Ru$_{3}$LaSi$_{2}$ (P6/mmm) by DFT (r2SCAN) → bare conduction-electron plasma energy E$_{p}$ 2.45 eV, minimum principal-axis bare plasma energy ħω_p,min 1.92 eV, ħω of the lowest plasmon 15.89 eV, percentage of solar radiation absorbed by an opaque slab 50 %, daylight transmission at 10 nm thickness 25 %, spectral width of the hyperbolic regime 0.00 eV
CsClO$_{3}$ (cesium chlorate) (R3m) by DFT (r2SCAN) (remark: signs depend on the cell's orientation) → Pockels coefficient r$_{51}$ 1.65 pm/V, Pockels coefficient r$_{13}$ 1.50 pm/V, Pockels coefficient r$_{22}$ -1.39 pm/V, Pockels coefficient r$_{33}$ -0.65 pm/V
Ir$_{2}$CaSr$_{3}$O$_{9}$ (P2$_{1}$/c) by DFT (r2SCAN) → calculated band gap E$_{g}$ 0.00 eV
BiLaS$_{3}$ (P2$_{1}$/c) by r2SCAN+rVV10 shifted to the HSE06 gap → refractive index n (λ → ∞) 2.93, high-frequency dielectric constant ε$_{∞}$ 8.57, refractive index at a wavelength of 589 nm 3.29, long-wavelength birefringence 0.193, birefringence Δn at 589 nm 0.301, lowest photon energy with direct absorption coefficient α$_{dir}$ ≥ 1 μm⁻¹ 2.51 eV